{"compound": "Fr2TeAt6", "space_group": "Fm-3m", "method": "r²SCAN+rVV10", "unit cell volume [Å³]": 1727, "number of formula units Z": 4}
{"compound": "hexagonal Hf6PtP2", "space_group": "P-62m", "method": "r²SCAN", "conventional cell volume [Å³]": 167.3, "number of formula units Z": 1, "volume per atom [Å³]": 18.59}
{"compound": "monoclinic CaAs4", "space_group": "P2_1/c", "method": "vdW-DF3-opt1", "conventional cell volume (10 atoms) [Å³]": 267.5, "volume per atom [Å³]": 26.75}
{"compound": "monoclinic Mg2InPN4", "space_group": "Pc", "method": "HSE06+D3", "cell volume V [Å³]": 185.8, "number of atoms in the cell": 16}
{"compound": "Ti2VMoN4", "space_group": "Cm", "method": "PET-MAD-S 1.6 (machine-learned potential)", "conventional cell volume [Å³]": 151.2, "number of atoms in the cell": 16}
{"compound": "BaLaMgTaO6", "space_group": "P21/m", "method": "r²SCAN", "unit-cell volume (Z = 2) [Å³]": 262.4, "volume per atom [Å³]": 13.12}
{"compound": "chiolite Na5Al3F14", "method": "OFR2", "volume of the unit cell [Å³]": 499.8, "number of formula units Z": 2, "volume per atom [Å³]": 11.36}
{"compound": "cubic Re3Sn", "space_group": "Pm-3n", "method": "HSE12", "cell volume (8 atoms) [Å³]": 126.3, "volume per atom [Å³]": 15.79}
{"compound": "Mn3Mg2STe4", "space_group": "R3m", "method": "PBEsol", "remark": "not the ground state", "conventional cell volume (hexagonal axes, Z = 3) [Å³]": 878.9}
{"compound": "Cu2Sn", "space_group": "Fd-3m", "method": "LDA", "volume of the conventional unit cell [Å³]": 354.1, "number of atoms in the cell": 24, "volume per atom [Å³]": 14.75}
{"compound": "Cs3Ca2PbF9", "space_group": "P-3m1", "method": "r²SCAN", "volume of the conventional unit cell (15 atoms) [Å³]": 295.7}
{"compound": "cubic CuAuGe", "space_group": "F-43m", "method": "r²SCAN", "conventional cell volume [Å³]": 213.0, "number of atoms in the cell": 12, "volume per atom [Å³]": 17.75}
{"compound": "rhombohedral GaAlNSb", "space_group": "R3m", "method": "PBE", "volume of the unit cell (hexagonal axes, Z = 3) [Å³]": 235.5}
{"compound": "orthorhombic KScZr2O6", "space_group": "Amm2", "method": "MACE-MPA-0 (machine-learned potential)", "unit cell volume (20 atoms) [Å³]": 295.2, "volume per atom [Å³]": 14.76}
{"compound": "orthorhombic HfV2Sb3", "space_group": "Cmcm", "method": "PBE", "unit cell volume [Å³]": 483.6, "number of formula units Z": 4, "volume per atom [Å³]": 20.15}
{"compound": "monoclinic Ba3La4O9", "space_group": "Cc", "method": "r²SCAN", "volume of the unit cell [Å³]": 1133, "number of atoms in the cell": 64}
{"compound": "cubic TlBa2NbO6", "space_group": "Fm-3m", "method": "HSE06", "volume of the conventional unit cell (40 atoms) [Å³]": 592.4, "volume per atom [Å³]": 14.81}
{"compound": "alpha-gallium arsenate", "method": "PET-MAD-S 1.6 (machine-learned potential)", "conventional cell volume (Z = 3) [Å³]": 247.6}
{"compound": "monoclinic Lu2SiO5 (LSO)", "space_group": "C2/c", "method": "HSE06", "cell volume V (96 atoms) [Å³]": 1308}
{"compound": "trigonal Pb2GeBr6", "space_group": "P-31m", "method": "rev-vdW-DF2", "volume of the unit cell [Å³]": 301.6, "number of atoms in the cell": 9, "volume per atom [Å³]": 33.51}
{"compound": "orthorhombic SrI2 (strontium iodide)", "space_group": "Pnma", "method": "PET-OMAD-S (machine-learned potential)", "conventional cell volume [Å³]": 496.2, "number of formula units Z": 4, "volume per atom [Å³]": 41.35}
{"compound": "hexagonal ReB4 (rhenium tetraboride)", "space_group": "P6_3/mmc", "method": "revTPSS", "unit cell volume [Å³]": 79.10, "number of formula units Z": 2}
{"compound": "Ag3TaSSe3", "space_group": "R3m", "method": "r²SCAN+D3(BJ)-ATM", "unit-cell volume (hexagonal axes, 24 atoms) [Å³]": 690.5}
{"compound": "orthorhombic SbOF (antimony(III) oxyfluoride)", "space_group": "Pna2_1", "method": "PBE+D3(BJ)", "remark": "doubtful", "unit-cell volume (Z = 4) [Å³]": 203.0}
{"compound": "B2 PdAl", "space_group": "Pm-3m", "method": "B3LYP", "conventional cell volume [Å³]": 29.46, "number of atoms in the cell": 2, "volume per atom [Å³]": 14.73}
{"compound": "La2Ru3Pt", "space_group": "R-3m", "method": "SevenNet-l3i5 (machine-learned potential)", "volume of the conventional unit cell (hexagonal axes) [Å³]": 353.4, "number of formula units Z": 3}
{"compound": "orthorhombic CrF3 (chromium(III) fluoride)", "space_group": "Fddd", "method": "r²SCAN+U", "unit cell volume (Z = 16) [Å³]": 780.8}
{"compound": "monoclinic AgV2O6H", "space_group": "C2/c", "method": "r²SCAN", "volume of the conventional unit cell [Å³]": 571.6, "number of atoms in the cell": 40, "volume per atom [Å³]": 14.29}
{"compound": "MnScO3", "space_group": "Cc", "method": "r²SCAN+U", "volume of the conventional unit cell (Z = 4) [Å³]": 219.4}
{"compound": "monoclinic Mg3Al2P4", "space_group": "C2/c", "method": "HSE06", "unit cell volume (Z = 4) [Å³]": 714.9}
{"compound": "A15 V3Pt", "space_group": "Pm-3n", "method": "PBE", "unit-cell volume [Å³]": 111.3, "number of formula units Z": 2}
{"compound": "triclinic KRb3Li4Te4", "space_group": "P-1", "method": "PET-OMat-S+D3(BJ) (machine-learned potential)", "conventional cell volume [Å³]": 725.4, "number of formula units Z": 2, "volume per atom [Å³]": 30.22}